When CoSi2 (I4/mcm) is calculated with DFT-r2SCAN, the cell volume (Z = 4) is 141.9 Å³.